{"formula": "ordered Hf0.5Zr0.5O2", "sg": "No. 50", "xc": "PBE", "unit cell volume [Å³]": 136.6, "number of atoms in the cell": 12}
{"formula": "AlSiGeTaO8", "sg": "I-4m2", "xc": "LDA", "cell volume V (24 atoms) [Å³]": 237.6}